compound & symmetry & functional & result \\
\hline
K2Na2SiO4 & C2/m & HSE06 hybrid DFT & unit-cell volume (Z = 2) 244.7 Å³ \\
α-quartz GeO2 & P3121 & DFT (PBE) & unit-cell volume 127.5 Å³; number of formula units Z 3; volume per atom 14.17 Å³ \\
Al$_5$PtTiW & #25 & AM05 & unit-cell volume 119.7 Å³; number of atoms in the cell 8 \\
Ba8CuAu3 & C2/m & DFT (PBEsol) & unit-cell volume 927.7 Å³; number of atoms in the cell 24 \\
Cd$_2$Cu & #123 & DFT (PBEsol) & unit-cell volume (Z = 2) 102.1 Å³; volume per atom 17.02 Å³ \\
GdMnO3 & Pnma & vdW-DF3-opt2 & unit-cell volume (20 atoms) 227.2 Å³ \\
Mn9Al & Pmc21 & r2SCAN meta-GGA & unit-cell volume 292.8 Å³; number of atoms in the cell 20 \\
Ge$_2$HfSi$_2$Ti$_3$ & #6 & PET-OMAD-S (machine-learned potential) & unit-cell volume 125.1 Å³; number of formula units Z 1 \\
LaOPZn & #129 & r2SCAN meta-GGA & unit-cell volume (8 atoms) 145.1 Å³; volume per atom 18.14 Å³ \\
HoLiSe$_2$ & #166 & DFT (PBEsol) & unit-cell volume (hexagonal axes, Z = 3) 264.4 Å³; volume per atom 22.03 Å³ \\
RbAsS2 & Cc & DFT-LDA & unit-cell volume 463.6 Å³; number of atoms in the cell 16 \\
Sc4Ga3PN8 & Pm & PET-OMAD-S (machine-learned potential) & unit-cell volume 197.3 Å³; number of formula units Z 1 \\